Computed values

r2SCAN+rVV10 gives a RaPbTeO6(11-20) slab in P312 (11.0 Å film) a specific surface energy of 1.0 J/m².